First-principles data

We ran hybrid DFT (HSE06) on CoAlCr4S8 (F-43m, no. 216) and found that its high-frequency dielectric constant is 9.41, its optical index n is 3.07, its birefringence is 0.000, its sub-bandgap reflectance is 0.258 and its electronic polarisability is 43.2 Å³ per formula unit. When a P-on-N substitution in rock-salt yttrium nitride (under the most favorable growth conditions for the defect) is calculated with r²SCAN with HSE06 band edges, the energy of defect formation with the Fermi level at the gap centre is 2.20 eV. When a Gd-on-Cu substitution in Cu2AlBS4 (I-4, no. 82) (Wyckoff position 2c at (0, 0.5, 0.25), growth conditions giving the defect its lowest formation energy) is calculated with r²SCAN with HSE06 band edges, the energy of defect formation with the Fermi level at the gap centre is 4.19 eV. When Tl4Ru2OCl10 (I4/mmm, no. 139) is calculated with r²SCAN+rVV10, the number of 2p electrons per oxygen atom in filled states is 4.6, the oxygen 2p band centre (filled states only, valence band top at zero) is -5.71 eV, the number of 3p electrons per chlorine atom in filled states is 5.3 and the chlorine 3p band centre (filled states only, valence band top at zero) is -3.09 eV. We ran DFT (r2SCAN) on Pb3CdSe4 (Amm2, no. 38) (under 4 GPa pressure) and found that its theoretical bandgap energy is 0.51 eV. When Ti2NbRh (P4/mmm) is calculated with DFT (r2SCAN), the DOS at EF is 1.02 per eV per atom. We ran r²SCAN with HSE06 band edges on a Mo3Ge/Ge(100) Schottky junction and found that its φBn is 0.67 eV and its φBp is -0.01 eV. We ran DFT (r2SCAN) on RbFeIrAs2 (I-4m2, no. 119) and found that its magnitude of the Fe spin magnetic moment with spin-orbit coupling is 2.63 μ_B. When C6H6Cl2N2Pt (P2_1/c, no. 14) is calculated with r²SCAN+rVV10, the E_coh (SOC) is 4.77 eV per atom. We ran r²SCAN+rVV10 on ordered Ta0.25Nb0.75S2 (R-3m, no. 166) and found that its theoretical bandgap energy is 0.00 eV. When Ti3Pd4Al2 (C2/m, no. 12) is calculated with DFT (r2SCAN), the rigidity modulus is 41.3 GPa, the Young's modulus is 114 GPa, the Poisson's ratio is 0.38, the density ρ is 7.58 g/cc, the modulus of hydrostatic compression is 157 GPa and the universal anisotropic index is 6.8. We ran DFT (r2SCAN) on Ga4O2(BO4)(BO3) (Pmn2_1, no. 31) and found that its formation energy from the elements is -2.14 eV per atom. When TaCoIr (Pmmm, no. 47) is calculated with PBEsol+DMFT, the highest long-lived on-site d-electron moment in the paramagnetic (PM) phase is 0.199 μ_B, the largest instantaneous d-electron local moment is 1.468 μ_B and the ratio of the quasiparticle effective mass to the band mass is 1.241. When the ScGa2AlO6 (001) surface (C2/c, no. 15) (5.2 Å thick layer) is calculated with r²SCAN+rVV10, the surface electron affinity is 4.02 eV. We ran r²SCAN+rVV10 on BaAgBi2 (P4/nmm, no. 129) and found that its unscreened Drude plasma frequency ħω_p is 4.18 eV, its lowest bare plasma energy over all polarisations is 1.87 eV, its lowest plasmon excitation energy is 2.13 eV, its energy width of the transparent range above the plasmon is 0.00 eV, its solar absorptance αs (opaque) is 44 % and its fraction of daylight transmitted by a 10-nm-thick film is 68 %. We ran DFT (r2SCAN) on CoIrZnGe (F-43m) and found that its net magnetization is 0.00 μB/atom. When InGa5Sb6 (R3) (+1% biaxial strain in the (0001) plane) is calculated with PET-OMAD-S (machine-learned potential), the lowest zone-centre optic mode frequency (negative when imaginary) is 37.03 cm^-1. We ran DFT (r2SCAN) on Hf2CrRh (P4/mmm, no. 123) and found that its density of states at the Fermi energy including spin-orbit interaction is 0.49 per eV per atom and its E_coh (SOC) is 5.64 eV per atom. We ran DFT (r2SCAN) on SrLa2SnO6 (R3, no. 146) and found that its atomic volume is 15.7 Å³/atom. We ran DFT (r2SCAN) on La2Pd6Sb (C2/m, no. 12) and found that its number of 5d electrons per lanthanum atom in filled states is 2.0, its centre of gravity of the occupied La 5d states with respect to the Fermi energy is -2.80 eV, its number of 4f electrons per lanthanum atom in filled states is 0.2, its centre of gravity of the occupied La 4f states with respect to the Fermi energy is -2.29 eV, its number of 4d electrons per palladium atom in filled states is 9.3 and its centre of gravity of the occupied Pd 4d states with respect to the Fermi energy is -2.96 eV. We ran r²SCAN+U+rVV10 shifted to the HSE06 gap on TlCuCoCl5 (P1, no. 1) and found that its static refractive index n(0) is 2.01, its high-frequency dielectric constant is 4.03, its refractive index at 589 nm is 2.42, its optical birefringence (λ → ∞) is 0.232, its Δn at 589 nm is 0.816 and its direct absorption edge (α = 1 μm⁻¹) is 2.02 eV. When the BaSrScTaO6 (001) surface (I-4, no. 82) is calculated with DFT (r2SCAN), the γ_surf is 1.24 J/m^2. When CuFe2(AsO4)2(OH)2 (P-1, no. 2) is calculated with r²SCAN+U, the formation energy from the elements is -1.41 eV per atom. We ran hybrid DFT (HSE06) on Eu2(C2O4)(HPO3)2·4H2O (P-1, no. 2) and found that its high-frequency dielectric constant is 2.55, its optical index n is 1.60, its birefringence is 0.088, its sub-bandgap reflectance is 0.053 and its electronic polarisability is 26.4 Å³ per formula unit. When CrO2(100)/Te(10-10) is calculated with r²SCAN+rVV10 (remark: this method failed a lab check: work of separation), the work of interfacial separation is 0.487 J/m^2. When MnCoCl3I (P1, no. 1) is calculated with PET-OMat-S (machine-learned potential) (remark: not the ground state), the atomic volume is 33.9 Å³/atom. We ran r²SCAN+rVV10 with HSE06 band edges on an Ag-on-Cd substitution in cadmium sulfide (CdS) (P6_3mc, no. 186) (2b site (1/3, 2/3, 0.83), under the growth conditions most favorable for the defect) (remark: further charges may be stable) and found that its formation energy at the VBM for charge state 0 is 0.82 eV and its formation energy at the VBM for charge state -1 is 1.78 eV. When WSb2O6 (P2_1, no. 4) (600 K) is calculated with DFT (r2SCAN), the cutoff frequency for 50% of the phonon heat transport in 100 nm grains is 58 cm^-1 and the cutoff frequency for 90% of the phonon heat transport in 100 nm grains is 454 cm^-1. We ran DFT (r2SCAN) on MoRh8 (I4/mmm, no. 139) and found that its density ρ is 12.23 g/cc, its energy relative to the most stable decomposition products is -18 meV per atom, its atomization energy per atom is 5.60 eV per atom and its DOS at EF is 0.99 per eV per atom. When VSbSe3 (Pnma, no. 62) (600 K) is calculated with r²SCAN+rVV10, the lattice thermal conductivity is 1.3 W/(m K), the isotopically pure κph is 1.3 W/(m K), the polycrystalline lattice thermal conductivity (100 nm grain size) is 1.1 W/(m K), the thermal diffusivity of the lattice is 0.77 mm²/s, the volumetric heat capacity at constant volume is 1.72 MJ/(m³ K) and the Cv-weighted anharmonic phonon linewidth as % of frequency is 2.9. When Sc2ZrO5 (Pnma, no. 62) is calculated with hybrid DFT (HSE06), the net magnetization is 0.00 μB/atom. We ran hybrid DFT (HSE06) on a Si-on-Sb substitution in BaInSb (Pnma, no. 62) (1 out of 8) and found that its theoretical energy gap between occupied and unoccupied states is 0.000 eV.